Simulation summary

r²SCAN+U gives CsMnPuF6 (P312, #149) an average Bader charge of Cs of 0.94 e, an average Bader charge of Mn of 1.64 e, an average Bader charge of Pu of 2.30 e and an average Bader charge of F of -0.81 e.